Calculated properties

Task: estimate the WC result for BiO6Ru2Ti in R3 (remark: another spin order may be lower).
Answer: net moment per formula unit 0.94 μB

Task: estimate the r2SCAN result for Ag3Po2 in Pmma.
Answer: net moment per formula unit 0.00 μB

Task: estimate the r2SCAN result for BiCr3S6 in C2/m.
Answer: net moment per formula unit 9.0 μB

Task: estimate the r2SCAN result for Al2Tc in I4/mmm.
Answer: net moment per formula unit 0.80 μB

Q: What does r2SCAN give for Sc4InN5 in C2/m?
A: The net moment per formula unit is 0.00 μB.

Q: What does r2SCAN give for B2CS in I-42d?
A: The net moment per formula unit is 0.00 μB.

Task: estimate the r2SCAN result for ThGe2 in Cmcm.
Answer: net moment per formula unit 0.00 μB

Task: estimate the optB88-vdW result for Co4FePt in P6/mmm.
Answer: net moment per formula unit 9.72 μB

Q: What does r2SCAN give for Li3S2Se4Zr3 in Fddd?
A: The net moment per formula unit is 0.00 μB.

Task: estimate the r2SCAN result for Ba3IrO5 in C2/c (remark: the magnetic order is undecided).
Answer: net moment per formula unit 0.33 μB

Q: What does HSE06 give for O8Ti2VW in Pm (remark: another spin order may be lower)?
A: The net moment per formula unit is 2.00 μB.

Q: What does PBEsol give for Co4Cu5 in I4/mmm (remark: another spin order may be lower)?
A: The net moment per formula unit is 6.41 μB.

Task: estimate the r2SCAN result for Ba13Ni2Zn4 in Immm.
Answer: net moment per formula unit 2.75 μB

Task: estimate the HSE06 result for BeFHO in Pmn2_1.
Answer: net moment per formula unit 0.00 μB

Task: estimate the r²SCAN+U result for NNbO3Ti in C2/m.
Answer: net moment per formula unit 0.00 μB

Q: What does HSE06 give for chalcopyrite GaInP2?
A: The net moment per formula unit is 0.00 μB.

Q: What does vdW-DF-cx give for GaI2La2 in P-3m1?
A: The net moment per formula unit is 0.00 μB.

Q: What does r²SCANh give for GaInSe3 in P6_1?
A: The net moment per formula unit is 0.00 μB.

Q: What does r²SCAN+rVV10 give for Na2PtSe2 in Cmc2_1?
A: The net moment per formula unit is 0.00 μB.

Q: What does r²SCAN+rVV10 give for BNa3S3 in C2/c?
A: The net moment per formula unit is 0.00 μB.

Task: estimate the vdW-DF-cx result for Cu2NiO4Zr in P2/m (remark: another spin order may be lower).
Answer: net moment per formula unit 1.99 μB

Q: What does PBE give for Cu3O4 in Pm-3n?
A: The net moment per formula unit is 0.00 μB.

Q: What does PBE give for RbMnO4 in I41/a?
A: The net moment per formula unit is 0.00 μB.

Q: What does HSE06 give for AgBr6MnSnTl in R3 (remark: another spin order may be lower)?
A: The net moment per formula unit is 5.0 μB.